DFT results

With r²SCAN+rVV10, we obtain for C6H15AgF6N3P in P-1 an electrons per atom (filled shells, N 2p) of 4.1, a band centre from the valence band top (filled shells, N 2p) of -5.60 eV, an electrons per atom (filled shells, H 1s) of 0.6, a band centre from the valence band top (filled shells, H 1s) of -6.07 eV, an electrons per atom (filled shells, F 2p) of 5.4 and a band centre from the valence band top (filled shells, F 2p) of -6.11 eV.
Calculations on BaIr4Sn6 in I-42m with r²SCAN yield an electrons per atom (filled shells, Sn 5p) of 2.6 and a band centre from the Fermi level (filled shells, Sn 5p) of -3.76 eV.
With r²SCAN, we obtain for orthorhombic NpH₃ in Cmc2₁, no. 36 an electrons per atom (filled shells, Np 6d) of 2.0, a band centre from the valence band top (filled shells, Np 6d) of -3.91 eV, an electrons per atom (filled shells, Np 5f) of 4.2, a band centre from the valence band top (filled shells, Np 5f) of -0.36 eV, an electrons per atom (filled shells, H 1s) of 1.0 and a band centre from the valence band top (filled shells, H 1s) of -3.88 eV.
With r²SCAN+rVV10, we obtain for KAgThS3 in Cmcm an electrons per atom (filled shells, K 3p) of 6.0, a band centre from the valence band top (filled shells, K 3p) of -12.95 eV, an electrons per atom (filled shells, Ag 4d) of 9.8, a band centre from the valence band top (filled shells, Ag 4d) of -3.41 eV, an electrons per atom (filled shells, Th 6d) of 2.3 and an electrons per atom (filled shells, Th 5f) of 0.7.
Calculations on ZrMnAs in P-62m with r²SCAN yield an electrons per atom (filled shells, Zr 4d) of 3.3, a band centre from the Fermi level (filled shells, Zr 4d) of -2.60 eV, an electrons per atom (filled shells, Mn 3d) of 5.7, a band centre from the Fermi level (filled shells, Mn 3d) of -2.69 eV, an electrons per atom (filled shells, As 4s) of 1.5 and a band centre from the Fermi level (filled shells, As 4s) of -12.45 eV.
With r²SCAN, we obtain for rhombohedral Ca₃Pd₈Ga in R3m, no. 160 an electrons per atom (filled shells, Pd 4d) of 9.4, a band centre from the Fermi level (filled shells, Pd 4d) of -2.73 eV, an electrons per atom (filled shells, Ga 4s) of 1.6, a band centre from the Fermi level (filled shells, Ga 4s) of -5.53 eV, an electrons per atom (filled shells, Ga 4p) of 1.9 and a band centre from the Fermi level (filled shells, Ga 4p) of -3.12 eV.
With r²SCAN+U, we obtain for cubic Ba₂NiRuO₆ in Fm3̄m, no. 225 an electrons per atom (filled shells, Ba 5p) of 5.9, a band centre from the Fermi level (filled shells, Ba 5p) of -10.79 eV, an electrons per atom (filled shells, Ni 3d) of 8.1, a band centre from the Fermi level (filled shells, Ni 3d) of -3.61 eV, an electrons per atom (filled shells, Ru 4d) of 5.5 and a band centre from the Fermi level (filled shells, Ru 4d) of -4.78 eV.
With r²SCAN, we obtain for K2Zn3SiAs4 in C222 an electrons per atom (filled shells, K 3p) of 6.0, a band centre from the valence band top (filled shells, K 3p) of -14.67 eV, an electrons per atom (filled shells, Zn 3d) of 10, a band centre from the valence band top (filled shells, Zn 3d) of -7.22 eV, an electrons per atom (filled shells, Si 3p) of 2.5 and an electrons per atom (filled shells, As 4s) of 1.8.